crystal & space group & case & theory & remark & highest phonon wavenumber at q = 0 (without LO–TO splitting) [cm-1] \\
\hline
KSnS$_3$ & #2 & -4.5% biaxial strain in (001), no Poisson relaxation & PBEsol & without LO-TO splitting & 473 \\
SeO$_2$ & #135 & +2.25% [110]/[001] shear strain & rVV10 & without LO-TO splitting & 867 \\